Calculated properties

1. calcium hafnium oxide (CaHfO3) in Cmcm, orthorhombic: hybrid DFT (HSE06) lowest Γ-point phonon frequency excluding acoustic modes (imaginary reported as negative) 60.86 cm⁻¹
2. barium palladium scandium oxide (Ba2PdScO6) in Fm-3m, cubic: DFT (r2SCAN) magnetization M 0.10 μB per atom
3. gadolinium cobalt boride (GdCo4B4) in P4_2/nmc, tetragonal: DFT (r2SCAN) B 2p orbital occupancy per atom 2.6, boron 2p band centre (filled states only, Fermi level at zero) -4.51 eV
4. ordered GaP0.75Sb0.25(010) in Cm, monoclinic, 4.0 Å film: AM05 surface electron affinity 3.43 eV
5. Hf2N2S in P-3m1, trigonal, N antisite on the S site, in the growth that favours it most: r2SCAN with HSE06 band edges formation energy at the VBM for charge state 0 3.16 eV, formation energy at the VBM for charge state -1 3.17 eV
6. NaBi2SbO6 in R3, rhombohedral: DFT (r2SCAN) electric field gradient (EFG) Vzz at sodium nuclei 0.85 ×10²¹ V/m², EFG asymmetry (Na) 0.00, absolute value of eQV_zz/h at the sodium nucleus 2.14 MHz, highest nuclear quadrupole resonance frequency of sodium 1.07 MHz, electric field gradient (EFG) Vzz at antimony nuclei 1.93 ×10²¹ V/m², EFG asymmetry (Sb) 0.00
7. LaAgTeS(10-17) in R-3m, rhombohedral, top layer S, then Te: r2SCAN+rVV10 energy of occupied surface states above the valence band maximum 0.19 eV, directionally averaged tensile surface stress 0.4 N/m
8. intermetallic Mg2NiCu3 in R-3m, rhombohedral: SevenNet-0 (machine-learned potential) (remark: without LO-TO splitting) ω_max(Γ) 294 cm⁻¹
9. cesium chromium tin chloride (Cs3Cr2SnCl9) in C2, monoclinic: hybrid DFT (HSE06) calculated bandgap 2.12 eV
10. SiO2 in C222: DFT (r2SCAN) F_vib including zero-point energy at 50 K 105 meV per atom, F_vib including zero-point energy at 100 K 103 meV per atom, F_vib including zero-point energy at 200 K 96 meV per atom, F_vib including zero-point energy at 298 K 84 meV per atom, F_vib including zero-point energy at 600 K 16 meV per atom, F_vib including zero-point energy at 1000 K -122 meV per atom
11. melt-quenched amorphous SnO2, C-for-O substitution, mean over sites, Fermi level at the valence band's top, against graphite and O2 molecules: DFT (r2SCAN) (remark: the same calculation in HSE06 failed its lab check; a learned potential made the glass; only 1 of 6 sites gave a value) E_form for charge state +1 3.99 eV
12. barium vanadium oxide (BaVO3) in Cm, monoclinic: r2SCAN+U valence-band hole effective mass at an angle of 3° to a 1.4 m_0, hole effective mass along the b axis 3.8 m_0, hole effective mass at 3 degrees from the direction perpendicular to the ab plane 6.7 m_0
13. β-PtO2 in Pnnm, orthorhombic: hybrid DFT (HSE06) high-frequency relative permittivity 8.59, real part of the refractive index 2.93, birefringence 0.171, reflectance R (hν < Eg) 0.241, high-frequency polarizability α∞ 5.50 Å³ per formula unit
14. As2SSe2 in R-3m, rhombohedral, -1.2% uniaxial strain along [11-20]: rev-vdW-DF2 calculated bandgap 0.33 eV [lab value: unstrained As2SSe2 (amorphous): optical gap 1.62 eV (298 K, photon energy where absorption coefficient is about 8 cm-1, optical transmission)]
15. Bi2Ge3S6 in C2/m, monoclinic, valence-band holes: HSE06 with spin–orbit coupling 600 K Seebeck coefficient when doped to 1e+18 carriers per cubic centimeter 212 uV/K, 600 K Seebeck coefficient when doped to 1e+19 carriers per cubic centimeter 340 uV/K, 600 K Seebeck coefficient when doped to 1e+20 carriers per cubic centimeter 188 uV/K, 600 K Seebeck coefficient when doped to 1e+21 carriers per cubic centimeter 54 uV/K
16. lanthanum ruthenium carbide (La7Ru4C9) in C2/m, monoclinic, Mössbauer hyperfine parameters of 99Ru: DFT (r2SCAN) site-averaged isomer shift δIS (rel. to Ru metal) 0.12 mm/s
17. thulium manganese oxide (Tm2Mn2O7) in Fd-3m, cubic, at 600 K: r2SCAN+U median mean free path of heat carriers 13 nm, median speed of heat-carrying phonons 3.5 km/s, median lifetime of heat-carrying phonons 4.6 ps
18. rubidium iron oxide (Rb5Fe3O6) in I-42d, tetragonal: r2SCAN+U magnetization M 0.21 μB per atom
19. intermetallic HfRhSn in P-62c, hexagonal: DFT (r2SCAN) modulus of rigidity 71.8 GPa, tensile modulus 188 GPa, Poisson's ratio (μ) 0.31, calculated density 11.9 g/cm3, bulk modulus 160 GPa, universal elastic anisotropy (AU) 0.21
20. CdI2-type VCl2 in P-3m1: optB88-vdW calculated direct gap Eg^dir 1.53 eV
21. Fe8Ni2Ge in C2/m: DFT (r2SCAN) magnetic polarization J 2.07 T, spin polarization ratio at the Fermi level -48 %
22. silver copper tantalum selenide (AgCu2TaSe4) in P-42m, tetragonal, at 600 K: r2SCAN+rVV10 cubic anharmonic force as a percentage of the harmonic force at classical thermal displacements 28, 100 × τ_4ph⁻¹/τ_total⁻¹ for heat-carrying modes 31, percent of lattice heat conduction due to interband phonon tunneling 5
23. sodium tantalum oxide (NaTa3O8) in Ibam, orthorhombic, N-for-O substitution, site 16k at 0.19 0.36 0.3, in the growth that favours it most: r2SCAN with HSE06 band edges (remark: further charges may be stable) formation energy at the VBM for charge state +3 -2.89 eV, formation energy at the VBM for charge state +2 -1.11 eV, formation energy at the VBM for charge state +1 0.72 eV, formation energy at the VBM for charge state 0 2.62 eV, formation energy at the VBM for charge state -1 4.33 eV
24. iron vanadium selenide (FeV2Se4) in Cm, monoclinic: DFT (r2SCAN) hole effective mass at 12° from [10−1] 1.1 m_0, hole effective mass along the b axis 2.1 m_0, hole effective mass at 30° from [101] 2.7 m_0
25. intermetallic Zr3Mn2In3 in P-62m, hexagonal: DFT (r2SCAN) average Bader charge of Zr 1.14 e, average Bader charge of Mn -0.78 e, average Bader charge of In -0.63 e
26. intermetallic FeCo4Zn in Cmmm, orthorhombic: DFT (r2SCAN) density of states at the Fermi energy 0.70 per eV per atom
27. magnesium beryllium telluride (MgBeTe2) in I-42d, tetragonal, free carriers (electrons): r2SCAN with spin–orbit coupling peak τ-scaled power factor σS²/τ at room temperature 7.0 ×10¹⁰ W/(m K² s), peak τ-scaled power factor σS²/τ at 600 K 22 ×10¹⁰ W/(m K² s), peak τ-scaled power factor σS²/τ at 900 K 40 ×10¹⁰ W/(m K² s)
28. Hg3SnTe2F6 in P-3m1, trigonal: r2SCAN+rVV10 hull distance 52 meV per atom, E_coh 3.01 eV atom⁻¹, calculated density 7.19 g/cm3, formation energy with SOC -1.674 eV atom⁻¹
29. intermetallic Ca2Pt2Cd in Immm, orthorhombic: DFT (r2SCAN) N(EF) including spin-orbit coupling 0.40 per eV per atom
30. GaSeS (S content 25%) in P6_3/mmc, hexagonal, random solid solution: r2SCAN+rVV10 volume 23.9 Å^3/atom
31. strontium phosphide (SrP3) in C2/m, monoclinic: HSE06 with spin–orbit coupling intrinsic σ/τ at room temperature 0.0024 ×10¹⁸ per Ω m s, intrinsic σ/τ at 600 K 0.14 ×10¹⁸ per Ω m s, intrinsic σ/τ at 900 K 0.70 ×10¹⁸ per Ω m s
32. cobalt manganese oxide (CoMn3O8) in P6_3mc, hexagonal, at 600 K: r2SCAN+U median mean free path of heat carriers 42 nm, median speed of heat-carrying phonons 4.1 km/s, median lifetime of heat-carrying phonons 10 ps